Within DFT-PBEsol, Li2Pd3Pt9Cd2 (No. 42) is found to have a cell volume of 949.8 Å³, a number of formula units Z of 4 and a volume per atom of 14.84 Å³.

HgP2 (No. 96) was studied in DFT-HSE06, where its cell volume V (Z = 8) equals 552.3 Å³.

ZrTaAu8 (No. 83) was studied in DFT-PBEsol, where its cell volume (Z = 1) equals 173.9 Å³.

Within DFT-PBEsol, Mo4Ag3 (No. 69) is found to have a unit cell volume of 441.4 Å³ and a number of atoms in the cell of 28.

lanthanum titanium trioxide (No. 167) was studied in SevenNet-l3i5 (machine-learned potential), where its unit cell volume (hexagonal axes, Z = 6) equals 374.1 Å³ and its volume per atom equals 12.47 Å³.

Fe4F13 (No. 115) was studied in r2SCAN+U, where its volume of the conventional unit cell equals 556.2 Å³ and its number of atoms in the cell equals 34.

C6H9InF3NO (No. 14) was studied in rVV10, where its unit cell volume (Z = 4) equals 855.9 Å³.

CuMg2WO6 (No. 1) was studied in r2SCAN+U, where its unit cell volume (10 atoms) equals 109.6 Å³.